Q: What does r²SCAN+rVV10 give for RbAuBr2Cl2 [C2/c, #15]?
A: The rms atomic displacement of rubidium per Cartesian direction at 0 K is 0.060 angstrom, the rms atomic displacement of gold per Cartesian direction at 0 K is 0.040 angstrom, the rms atomic displacement of bromine per Cartesian direction at 0 K is 0.056 angstrom and the rms atomic displacement of chlorine per Cartesian direction at 0 K is 0.065 angstrom.

Q: What does r2SCAN give for Sr3SbBO3 [P63/mmc, #194]?
A: The rms atomic displacement of strontium per Cartesian direction at 0 K is 0.042 angstrom, the rms atomic displacement of antimony per Cartesian direction at 0 K is 0.039 angstrom, the rms atomic displacement of boron per Cartesian direction at 0 K is 0.053 angstrom and the rms atomic displacement of oxygen per Cartesian direction at 0 K is 0.061 angstrom.

Task: estimate the r2SCAN result for KCO2N3 [P21/c].
Answer: rms atomic displacement of potassium per Cartesian direction at 0 K 0.068 angstrom, rms atomic displacement of carbon per Cartesian direction at 0 K 0.071 angstrom, rms atomic displacement of oxygen per Cartesian direction at 0 K 0.082 angstrom and rms atomic displacement of nitrogen per Cartesian direction at 0 K 0.074 angstrom

Q: What does r2SCAN give for thiospinel CuFeCr4S8?
A: The rms atomic displacement of copper per Cartesian direction at 0 K is 0.047 angstrom, the rms atomic displacement of iron per Cartesian direction at 0 K is 0.043 angstrom, the rms atomic displacement of chromium per Cartesian direction at 0 K is 0.041 angstrom and the rms atomic displacement of sulfur per Cartesian direction at 0 K is 0.048 angstrom.

Task: estimate the r²SCAN+U+rVV10 result for MgNi3F8 [R-3m, #166].
Answer: rms atomic displacement of magnesium per Cartesian direction at 0 K 0.055 angstrom, rms atomic displacement of nickel per Cartesian direction at 0 K 0.042 angstrom and rms atomic displacement of fluorine per Cartesian direction at 0 K 0.058 angstrom

Q: What does r²SCAN+rVV10 give for ordered Mg0.75Hg0.25Te [P-43m, #215]?
A: The rms atomic displacement of magnesium per Cartesian direction at 0 K is 0.064 angstrom, the rms atomic displacement of mercury per Cartesian direction at 0 K is 0.047 angstrom and the rms atomic displacement of tellurium per Cartesian direction at 0 K is 0.044 angstrom.

Q: What does r2SCAN give for Cu2MgSe2 [R-3m, #166]?
A: The rms atomic displacement of copper per Cartesian direction at 0 K is 0.057 angstrom, the rms atomic displacement of magnesium per Cartesian direction at 0 K is 0.062 angstrom and the rms atomic displacement of selenium per Cartesian direction at 0 K is 0.042 angstrom.

Task: estimate the r2SCAN result for CuRhSnS4 [Imma, #74].
Answer: rms atomic displacement of copper per Cartesian direction at 0 K 0.050 angstrom, rms atomic displacement of rhodium per Cartesian direction at 0 K 0.032 angstrom, rms atomic displacement of tin per Cartesian direction at 0 K 0.036 angstrom and rms atomic displacement of sulfur per Cartesian direction at 0 K 0.046 angstrom

Task: estimate the r2SCAN result for ordered Ga0.5Al0.5O [R-3m, #166].
Answer: rms atomic displacement of gallium per Cartesian direction at 0 K 0.043 angstrom, rms atomic displacement of aluminum per Cartesian direction at 0 K 0.041 angstrom and rms atomic displacement of oxygen per Cartesian direction at 0 K 0.048 angstrom

Q: What does r²SCAN+U give for BaNiCr2O8 [R-3]?
A: The rms atomic displacement of barium per Cartesian direction at 0 K is 0.041 angstrom, the rms atomic displacement of nickel per Cartesian direction at 0 K is 0.042 angstrom, the rms atomic displacement of chromium per Cartesian direction at 0 K is 0.039 angstrom and the rms atomic displacement of oxygen per Cartesian direction at 0 K is 0.062 angstrom.

Q: What does r2SCAN give for YRhF6 [R-3, #148]?
A: The rms atomic displacement of yttrium per Cartesian direction at 0 K is 0.040 angstrom, the rms atomic displacement of rhodium per Cartesian direction at 0 K is 0.035 angstrom and the rms atomic displacement of fluorine per Cartesian direction at 0 K is 0.067 angstrom.

Task: estimate the r2SCAN result for strontium hydroxide [Pnma, #62].
Answer: rms atomic displacement of strontium per Cartesian direction at 0 K 0.042 angstrom, rms atomic displacement of oxygen per Cartesian direction at 0 K 0.068 angstrom and rms atomic displacement of hydrogen per Cartesian direction at 0 K 0.150 angstrom

Q: What does r²SCAN+rVV10 give for ZnCr2Te4 [Fd-3m, #227]?
A: The rms atomic displacement of zinc per Cartesian direction at 0 K is 0.048 angstrom, the rms atomic displacement of chromium per Cartesian direction at 0 K is 0.043 angstrom and the rms atomic displacement of tellurium per Cartesian direction at 0 K is 0.037 angstrom.

Q: What does r2SCAN give for chalcopyrite zinc tin nitride?
A: The rms atomic displacement of zinc per Cartesian direction at 0 K is 0.041 angstrom, the rms atomic displacement of tin per Cartesian direction at 0 K is 0.032 angstrom and the rms atomic displacement of nitrogen per Cartesian direction at 0 K is 0.052 angstrom.

Q: What does r2SCAN give for K2Se2O7 [C2/c, #15]?
A: The rms atomic displacement of potassium per Cartesian direction at 0 K is 0.065 angstrom, the rms atomic displacement of selenium per Cartesian direction at 0 K is 0.044 angstrom and the rms atomic displacement of oxygen per Cartesian direction at 0 K is 0.074 angstrom.

Task: estimate the r²SCAN+U result for Fe2WO6 [Pbcn].
Answer: rms atomic displacement of iron per Cartesian direction at 0 K 0.039 angstrom, rms atomic displacement of tungsten per Cartesian direction at 0 K 0.027 angstrom and rms atomic displacement of oxygen per Cartesian direction at 0 K 0.053 angstrom

Task: estimate the r2SCAN result for Ti2Cu [I4/mmm, #139].
Answer: rms atomic displacement of titanium per Cartesian direction at 0 K 0.042 angstrom and rms atomic displacement of copper per Cartesian direction at 0 K 0.049 angstrom

Task: estimate the r2SCAN result for Ru4Al3B2 [P4/mmm, #123].
Answer: rms atomic displacement of ruthenium per Cartesian direction at 0 K 0.031 angstrom, rms atomic displacement of aluminum per Cartesian direction at 0 K 0.047 angstrom and rms atomic displacement of boron per Cartesian direction at 0 K 0.058 angstrom

Task: estimate the r²SCAN+U result for MnFeGaO4 [Imma, #74].
Answer: rms atomic displacement of manganese per Cartesian direction at 0 K 0.042 angstrom, rms atomic displacement of iron per Cartesian direction at 0 K 0.039 angstrom, rms atomic displacement of gallium per Cartesian direction at 0 K 0.037 angstrom and rms atomic displacement of oxygen per Cartesian direction at 0 K 0.053 angstrom

Task: estimate the r²SCAN+U result for CoTi(PO4)2 [P-1, #2].
Answer: rms atomic displacement of cobalt per Cartesian direction at 0 K 0.045 angstrom, rms atomic displacement of titanium per Cartesian direction at 0 K 0.038 angstrom, rms atomic displacement of phosphorus per Cartesian direction at 0 K 0.040 angstrom and rms atomic displacement of oxygen per Cartesian direction at 0 K 0.056 angstrom

Q: What does r²SCAN+rVV10 give for Zn2GeTe4 [I-42m]?
A: The rms atomic displacement of zinc per Cartesian direction at 0 K is 0.050 angstrom, the rms atomic displacement of germanium per Cartesian direction at 0 K is 0.044 angstrom and the rms atomic displacement of tellurium per Cartesian direction at 0 K is 0.041 angstrom.

Q: What does r2SCAN give for Cu6SnWS8 [F-43m]?
A: The rms atomic displacement of copper per Cartesian direction at 0 K is 0.051 angstrom, the rms atomic displacement of tin per Cartesian direction at 0 K is 0.038 angstrom, the rms atomic displacement of tungsten per Cartesian direction at 0 K is 0.031 angstrom and the rms atomic displacement of sulfur per Cartesian direction at 0 K is 0.050 angstrom.

Q: What does r2SCAN give for MgAs2 [I4122]?
A: The rms atomic displacement of magnesium per Cartesian direction at 0 K is 0.063 angstrom and the rms atomic displacement of arsenic per Cartesian direction at 0 K is 0.044 angstrom.

Q: What does r²SCAN+rVV10 give for Cs2SrCd2Te4 [C2/m, #12]?
A: The rms atomic displacement of cesium per Cartesian direction at 0 K is 0.051 angstrom, the rms atomic displacement of strontium per Cartesian direction at 0 K is 0.047 angstrom, the rms atomic displacement of cadmium per Cartesian direction at 0 K is 0.047 angstrom and the rms atomic displacement of tellurium per Cartesian direction at 0 K is 0.044 angstrom.